PET-MAD, harmonic, on a structure that the potential relaxed and DFT didn't run on GeWO5 (space group P-1, no. 2) finished: lowest optical phonon at Γ (negative if imaginary) by a learned potential = 31 cm⁻¹, highest phonon at Γ without the LO shift by a learned potential = 1016 cm⁻¹, lowest phonon among the waves that double the cell (negative if imaginary) by a learned potential = 15 cm⁻¹, most imaginary phonon (negative, or 0 if there is none) by a learned potential = 0 cm⁻¹, top of the phonon spectrum by a learned potential = 1039 cm⁻¹, mean phonon frequency by a learned potential = 412 cm⁻¹
PET-MAD, harmonic, on a structure that the potential relaxed and DFT didn't run on CoSc2VN4 (space group P21/c) finished: lowest optical phonon at Γ (negative if imaginary) by a learned potential = 131 cm⁻¹, highest phonon at Γ without the LO shift by a learned potential = 735 cm⁻¹, lowest phonon among the waves that double the cell (negative if imaginary) by a learned potential = 72 cm⁻¹, most imaginary phonon (negative, or 0 if there is none) by a learned potential = 0 cm⁻¹, top of the phonon spectrum by a learned potential = 738 cm⁻¹, mean phonon frequency by a learned potential = 386 cm⁻¹
a learned potential, harmonic, on a structure that the potential relaxed and DFT didn't run on V6RhCu (space group Pm-3, no. 200) finished: lowest optical phonon at Γ (negative if imaginary) by a learned potential = 141 cm⁻¹, highest phonon at Γ without the LO shift by a learned potential = 337 cm⁻¹, lowest phonon among the waves that double the cell (negative if imaginary) by a learned potential = 99 cm⁻¹, most imaginary phonon (negative, or 0 if there is none) by a learned potential = 0 cm⁻¹, top of the phonon spectrum by a learned potential = 337 cm⁻¹, mean phonon frequency by a learned potential = 206 cm⁻¹
PET-OMat, harmonic, on a structure that the potential relaxed and DFT didn't run on Bi2MnHfS6 (space group C2/m, no. 12) finished: lowest optical phonon at Γ (negative if imaginary) by a learned potential = 34 cm⁻¹, highest phonon at Γ without the LO shift by a learned potential = 330 cm⁻¹, lowest phonon among the waves that double the cell (negative if imaginary) by a learned potential = 24 cm⁻¹, most imaginary phonon (negative, or 0 if there is none) by a learned potential = 0 cm⁻¹, top of the phonon spectrum by a learned potential = 340 cm⁻¹, mean phonon frequency by a learned potential = 164 cm⁻¹
PET-MAD, harmonic, on a structure that the potential relaxed and DFT didn't run on Zr3MoN6 (space group Cmc21, no. 36) finished: lowest optical phonon at Γ (negative if imaginary) by a learned potential = 104 cm⁻¹, highest phonon at Γ without the LO shift by a learned potential = 932 cm⁻¹, lowest phonon among the waves that double the cell (negative if imaginary) by a learned potential = 76 cm⁻¹, most imaginary phonon (negative, or 0 if there is none) by a learned potential = 0 cm⁻¹, top of the phonon spectrum by a learned potential = 940 cm⁻¹, mean phonon frequency by a learned potential = 402 cm⁻¹
a learned potential, harmonic, on a structure that the potential relaxed and DFT didn't run on NF3 (space group I-43d, no. 220) finished: lowest optical phonon at Γ (negative if imaginary) by a learned potential = 8 cm⁻¹, highest phonon at Γ without the LO shift by a learned potential = 1057 cm⁻¹, lowest phonon among the waves that double the cell (negative if imaginary) by a learned potential = -4 cm⁻¹, top of the phonon spectrum by a learned potential = 1057 cm⁻¹